Computed values

CoFeRh4S8 [F-43m] was studied in r2SCAN shifted to the HSE06 gap, where its direct absorption coefficient at 589 nm equals 44 per μm and its ideal solar conversion efficiency of a 0.5 micron thick PV cell without phonon-assisted absorption equals 27.5 %.

Na3PoF [#221] was studied in r2SCAN shifted to the HSE06 gap+SOC, where its direct absorption coefficient at 589 nm equals 2.5 per μm and its ideal solar conversion efficiency of a 0.5 micron thick PV cell without phonon-assisted absorption equals 20.5 %.